Calculated properties

A Zn vacancy in MgZnSe2 (#31) was studied in HSE06 hybrid DFT (remark: further charges may be stable), where its (2+/0) defect level above the top of the valence band equals 0.71 eV, its (2+/0) defect level below the bottom of the conduction band equals 2.27 eV, its (0/1-) defect level above the top of the valence band equals 0.84 eV, its (0/1-) defect level below the bottom of the conduction band equals 2.14 eV, its (1-/2-) defect level above the top of the valence band equals 1.18 eV and its (1-/2-) defect level below the bottom of the conduction band equals 1.80 eV.
Within HSE06 hybrid DFT, a N substitutional on Se in Cu2Al2TeSe3 (#5) (2b (0, 0.76, 0.5)) is found to have a (0/1-) defect level above the top of the valence band of 0.08 eV and a (0/1-) defect level below the bottom of the conduction band of 2.01 eV.